{"compound": "CuGaZr", "space_group": "P6₃/mmc", "method": "r²SCAN", "critical tensile strain εc at peak stress [%]": 16, "ideal tensile strength along the c axis [GPa]": 12.0}
{"compound": "rock-salt dysprosium monophosphide", "method": "r²SCAN", "critical tensile strain εc at peak stress [%]": 20, "[100] ideal tensile strength [GPa]": 13.6}